compound & symmetry & method & remark & result \\
\hline
tetragonal CoW$_{2}$ & #140 & r2SCAN & The state that began with all its spins parallel has lost its moments, and lies 2.5 meV per spin above this order in r2SCAN, which is far less than parallel spins do in the model. So its spins don't follow the model, and none of these values can be relied on & magnon bandwidth 191 meV; max. magnon speed 66 km s⁻¹ \\
monoclinic Br$_{6}$IrK$_{2}$ & #12 & r2SCAN & - & magnon bandwidth 167 meV \\